r2SCAN with HSE06 band edges run on ZrCu5 on top of SiGe(001) (remark: this method failed its lab check) finished: electron barrier height = 0.37 eV, hole barrier height = 0.66 eV